Computed values

GeV4S8 (space group I-4m2, #119) by DFT (r2SCAN) → unit cell volume 469.8 Å³, number of formula units Z 2
Re3Se3SBr (space group P-1, #2) by r²SCAN+rVV10 → conventional cell volume (Z = 2) 371.4 Å³
IrSbTe (space group Pmn21) by MACE-MPA-0 (machine-learned potential) → unit cell volume 140.8 Å³, number of atoms in the cell 6
TiPdNiAl (space group F-43m, #216) by MACE-MPA-0 (machine-learned potential) → cell volume (16 atoms) 224.8 Å³, volume per atom 14.05 Å³
Hf2Nb9Tc (space group C2/m, #12) by DFT (r2SCAN) → unit-cell volume (24 atoms) 437.5 Å³, volume per atom 18.23 Å³
SnCSi6 (space group Pm, #6) by DFT (LDA) → conventional cell volume 146.1 Å³, number of atoms in the cell 8
RbScHBP2O9 (space group P-1, #2) by DFT (r2SCAN) → unit-cell volume 371.7 Å³, number of atoms in the cell 30, volume per atom 12.39 Å³
LiAg2InCl6 (space group R3, #146) by PET-MAD-S 1.6 (machine-learned potential) → unit cell volume (hexagonal axes) 683.3 Å³, number of atoms in the cell 30
Pb2SnTeSe2 (space group Cm, #8) by DFT-PBEsol → cell volume V (Z = 4) 704.6 Å³, volume per atom 29.36 Å³
CaTaS3 (space group Cmcm) by DFT (r2SCAN) → unit cell volume 422.0 Å³, number of formula units Z 4
Ga3AsP2 (space group P3m1) by DFT-PBEsol → volume of the conventional unit cell (6 atoms) 125.5 Å³
SrZrTiO5 (space group Pmn21, #31) by DFT (r2SCAN) → unit-cell volume (16 atoms) 207.0 Å³
PbPdHfO4 (space group I4mm) by rVV10 → unit cell volume 200.6 Å³, number of atoms in the cell 14
TiWAl (space group I4mm, #107) by DFT (r2SCAN) → cell volume V 94.83 Å³, number of formula units Z 2, volume per atom 15.81 Å³
Ta4ReWMn2 (space group Pmm2, #25) by AM05 → unit cell volume 120.6 Å³, number of formula units Z 1, volume per atom 15.07 Å³
ScRu2B3 (space group Cmcm, #63) by DFT (r2SCAN) → cell volume (24 atoms) 252.7 Å³, volume per atom 10.53 Å³
RbAuS2 (space group P4/mbm, #127) by BEEF-vdW → unit cell volume (Z = 2) 228.3 Å³
Ba3PbTe4 (space group Pm-3m, #221) by r²SCAN+rVV10 → conventional cell volume (Z = 1) 329.8 Å³, volume per atom 41.23 Å³
cubic lanthanum oxide (space group Ia-3, #206) by hybrid DFT (HSE06) → cell volume (80 atoms) 1461 Å³
GaBP2 (space group P3m1, #156) by hybrid DFT (HSE06) → cell volume 126.1 Å³, number of formula units Z 2, volume per atom 15.76 Å³
Nb2C (diniobium carbide) (space group P-3m1, #164) by hybrid DFT (HSE06) → unit-cell volume 41.69 Å³, number of atoms in the cell 3
VHfTaO6 (space group P42nm, #102) by SevenNet-l3i5 (machine-learned potential) → volume of the unit cell 214.7 Å³, number of atoms in the cell 18, volume per atom 11.93 Å³
Ge3SeS2 (space group C2/m, #12) by r²SCAN+rVV10 → cell volume 533.3 Å³, number of formula units Z 4, volume per atom 22.22 Å³
PbSnSTe (space group P21/m, #11) by r²SCAN+rVV10+SOC → conventional cell volume 231.2 Å³, number of formula units Z 2